First-principles data

compound, symmetry, functional, remark, net moment per formula unit [μB]
rhombohedral InNbO3, R3m, r²SCAN, -, 0.00
tetragonal AgPd2Rh, P4/mmm, r²SCAN, -, 1.93
monoclinic Br4MnW, C2, r²SCAN+U+rVV10, -, 0.00
Ni5O6, Cm, r²SCAN+U, -, 0.00
β-titanium(III) bromide, -, r²SCAN+D3(BJ), "doubtful: the k-mesh, or the interpolation on it, may be too coarse", 0.16
orthorhombic BaIn2Pt, Cmcm, r²SCAN, -, 0.00
Os2GeSi2, Pbcn, GGA-PBEsol, -, 0.00
tetragonal GdVO4 (gadolinium orthovanadate), P4/nbm, r²SCANh, other calculations of this phase find no net moment, 7.00